Calculated properties

When Zr2Ta3B3N2 [Cmcm] is calculated with PBE, the cell volume (40 atoms) is 467.6 Å³ and the volume per atom is 11.69 Å³. We ran PET-OMat-S (machine-learned potential) on LuTaC2 [R-3m] and found that its cell volume (hexagonal axes, Z = 3) is 151.3 Å³. We ran r²SCAN on Ca5O4Te [P21/m] and found that its cell volume (20 atoms) is 373.4 Å³. When TaS5 [P21/m] is calculated with r2SCAN+D3(BJ), the cell volume is 255.6 Å³ and the number of formula units Z is 2. When IBr3Cl2 [C2/c] is calculated with rev-vdW-DF2, the cell volume (24 atoms) is 839.0 Å³. When Ge3WN4 [P-1] is calculated with r²SCAN, the cell volume is 921.0 Å³ and the number of atoms in the cell is 64. When LiNiOS [R3m] is calculated with PBE, the cell volume (hexagonal axes) is 139.5 Å³ and the number of atoms in the cell is 12. When Hf12Re3Ir49 [I4/mmm] is calculated with r²SCAN, the cell volume is 1926 Å³, the number of atoms in the cell is 128 and the volume per atom is 15.05 Å³. We ran GFN1-xTB (tight binding) on WSSe [P-6m2] and found that its cell volume is 107.1 Å³, its number of formula units Z is 2 and its volume per atom is 17.85 Å³. When InAl2GaAsBi3 [Pm] is calculated with SOGGA, the cell volume (8 atoms) is 243.7 Å³. When La3Bi2S [Immm] is calculated with SG4, the cell volume (Z = 2) is 377.2 Å³. When Sn5Se6 [R-3m] is calculated with r2SCAN+rVV10, the cell volume (hexagonal axes, 33 atoms) is 876.1 Å³. We ran PBEsol on Ta3SiC4 [P-43m] and found that its cell volume (8 atoms) is 104.1 Å³. We ran r²SCAN on Pd3Pt3Zn [P63/m] and found that its cell volume is 209.2 Å³ and its number of formula units Z is 2. We ran HSE06 on NaCaCO3F [P-6m2] and found that its cell volume is 94.83 Å³ and its number of atoms in the cell is 7. When ordered Ta0.6Nb0.4N [Amm2] is calculated with MACE-MPA-0 (machine-learned potential), the cell volume is 217.9 Å³ and the number of atoms in the cell is 20.